Calculated properties

trigonal BaFe2O8P2 (P3121) by r²SCAN+U → cell volume (39 atoms) 595.5 Å³, volume per atom 15.27 Å³
tetragonal As2CuGaRb (P-4m2) by LDA → cell volume 124.6 Å³, number of formula units Z 1, volume per atom 24.92 Å³